Calculated properties

PBEsol run on Co5 Fe2 Ni2 Si1 [P4/mmm, tetragonal] finished: conventional cell volume = 105.2 Å³, number of atoms in the cell = 10
HISS run on TiSi2-type RuAl₂ finished: conventional cell volume (Z = 8) = 322.8 Å³